DFT results

Within DFT-r2SCAN, Ag₂MgGaF₇ weberite (remark: has imaginary modes) is found to have a most negative vibrational frequency of the lattice of -18 cm-1, a phonon cutoff frequency of 603 cm-1 and a highest zone-centre LO frequency of 596 cm-1.
orthorhombic AgFeF₄ in Cmcm was studied in r2SCAN+U (remark: has imaginary modes), where its most negative vibrational frequency of the lattice equals -64 cm-1, its phonon cutoff frequency equals 606 cm-1 and its highest zone-centre LO frequency equals 602 cm-1.
Within DFT-r2SCAN, tetragonal Y₃Ta₂N₆ in I4/mmm (remark: has imaginary modes) is found to have a most negative vibrational frequency of the lattice of -161 cm-1 and a phonon cutoff frequency of 959 cm-1.
Within DFT-r2SCAN, monoclinic Ca₂AgO₃ in C2/m (remark: has imaginary modes) is found to have a most negative vibrational frequency of the lattice of -130 cm-1.
monoclinic CuSbBO₅ in C2/c was studied in DFT-r2SCAN (remark: has imaginary modes), where its most negative vibrational frequency of the lattice equals -142 cm-1, its phonon cutoff frequency equals 1108 cm-1 and its highest zone-centre LO frequency equals 1108 cm-1.
rhombohedral barium cerate in R3̄c was studied in DFT-r2SCAN (remark: has imaginary modes), where its most negative vibrational frequency of the lattice equals -28 cm-1 and its phonon cutoff frequency equals 679 cm-1.
rhombohedral Ca₃Hf₃MoN₈ in R3̄m was studied in DFT-r2SCAN (remark: has imaginary modes), where its most negative vibrational frequency of the lattice equals -216 cm-1 and its phonon cutoff frequency equals 669 cm-1.
Within DFT-r2SCAN, monoclinic SrGaTeO₅ in C2/c (remark: has imaginary modes) is found to have a most negative vibrational frequency of the lattice of -621 cm-1.
Mo3Al2C in P4132 was studied in DFT-r2SCAN (remark: has imaginary modes), where its most negative vibrational frequency of the lattice equals -64 cm-1 and its phonon cutoff frequency equals 673 cm-1.
Within DFT-r2SCAN, tetragonal Sr₃AlSbO₇ in I4mm (remark: has imaginary modes) is found to have a most negative vibrational frequency of the lattice of -154 cm-1, a phonon cutoff frequency of 912 cm-1 and a highest zone-centre LO frequency of 871 cm-1.
Within DFT-r2SCAN, hexagonal URu₃B₂ in P6/mmm (remark: has imaginary modes) is found to have a most negative vibrational frequency of the lattice of -55 cm-1 and a phonon cutoff frequency of 748 cm-1.
Within DFT-r2SCAN, tetragonal K₃ReClF₆ in P4/mbm (remark: has imaginary modes) is found to have a most negative vibrational frequency of the lattice of -48 cm-1 and a phonon cutoff frequency of 609 cm-1.
monoclinic CuCrF₅ in C2/c was studied in r2SCAN+U (remark: has imaginary modes), where its most negative vibrational frequency of the lattice equals -56 cm-1, its phonon cutoff frequency equals 737 cm-1 and its highest zone-centre LO frequency equals 737 cm-1.